First-principles data

With DD-RSH-CAM, we obtain for interstitial As in zircon-type YAsO4 (space group I41/amd) an ε(5+/3+) − E_v of 2.51 eV, an E_c − ε(5+/3+) of 5.65 eV, an ε(3+/2+) − E_v of 3.96 eV, an E_c − ε(3+/2+) of 4.19 eV, an ε(2+/+) − E_v of 3.96 eV and an E_c − ε(2+/+) of 4.19 eV. With r2SCAN with HSE06 band edges, we obtain for Li_Ca in tricalcium tungstate (space group P2_1/c) (at (0, 0, 0), Wyckoff 2a) (remark: further charges may be stable) an ε(3+/0) − E_v of 1.05 eV, an E_c − ε(3+/0) of 3.63 eV, an ε(0/−) − E_v of 1.16 eV and an E_c − ε(0/−) of 3.52 eV. Calculations on K_Ba in dibarium silicide (space group Pnma) (Wyckoff 4c, x = 0.02, y = 0.25, z = 0.17) with r2SCAN with HSE06 band edges yield an ε(0/−) − E_v of 0.01 eV and an E_c − ε(0/−) of 0.30 eV. With r2SCAN with HSE06 band edges, we obtain for V_B in cristobalite-type boron arsenate (space group I-4) (remark: further charges may be stable) an ε(2+/+) − E_v of 0.42 eV, an E_c − ε(2+/+) of 6.44 eV, an ε(+/0) − E_v of 2.34 eV, an E_c − ε(+/0) of 4.52 eV, an ε(0/−) − E_v of 3.19 eV and an E_c − ε(0/−) of 3.67 eV. With HSE06, we obtain for vanadium incorporated on the aluminum sublattice in Ag2Al2SeS3 (space group C2) an ε(+/0) − E_v of 0.38 eV, an E_c − ε(+/0) of 2.53 eV, an ε(0/−) − E_v of 2.37 eV and an E_c − ε(0/−) of 0.55 eV. With HSE06, we obtain for Al_S in barium aluminum sulfide BaAl4S7 (space group Pmn2_1) (4b site (0.25, 0.17, 0.03)) (remark: further charges may be stable) an ε(3+/+) − E_v of 1.50 eV, an E_c − ε(3+/+) of 2.65 eV, an ε(+/−) − E_v of 2.45 eV, an E_c − ε(+/−) of 1.70 eV, an ε(−/3−) − E_v of 3.53 eV and an E_c − ε(−/3−) of 0.62 eV. With HSE06, we obtain for Zn_i in zinc aluminate spinel (remark: further charges may be stable) an ε(2+/+) − E_v of 5.34 eV, an E_c − ε(2+/+) of 0.64 eV, an ε(+/0) − E_v of 5.42 eV and an E_c − ε(+/0) of 0.57 eV. Calculations on Nb_i in stibiocolumbite (NbSbO4) with HSE06 (remark: further charges may be stable) yield an ε(5+/4+) − E_v of 2.60 eV, an E_c − ε(5+/4+) of 1.12 eV, an ε(4+/0) − E_v of 2.68 eV, an E_c − ε(4+/0) of 1.05 eV, an ε(0/−) − E_v of 3.10 eV and an E_c − ε(0/−) of 0.62 eV. Calculations on H_i in delafossite CuRhO2 with HSE06 (remark: further charges may be stable) yield an ε(+/0) − E_v of 0.64 eV and an E_c − ε(+/0) of 1.61 eV. Calculations on V on Mg's site in Mg2NF (space group I41/amd) with HSE06 yield an ε(3+/2+) − E_v of 0.08 eV, an E_c − ε(3+/2+) of 3.52 eV, an ε(2+/+) − E_v of 1.70 eV, an E_c − ε(2+/+) of 1.90 eV, an ε(+/0) − E_v of 2.44 eV and an E_c − ε(+/0) of 1.16 eV. Calculations on F_O in coesite (silica) (Wyckoff position 8f (0.21, 0.46, 0.98)) with HSE06 yield an ε(+/0) − E_v of 5.35 eV, an E_c − ε(+/0) of 2.36 eV, an ε(0/−) − E_v of 5.44 eV and an E_c − ε(0/−) of 2.27 eV. Calculations on V_Cs in cesium lithium titanium oxide Cs3LiTi7O16 (space group P1) (at (0, 0, 0), Wyckoff 1a) with HSE06 (remark: further charges may be stable) yield an ε(2+/−) − E_v of 1.14 eV and an E_c − ε(2+/−) of 3.42 eV.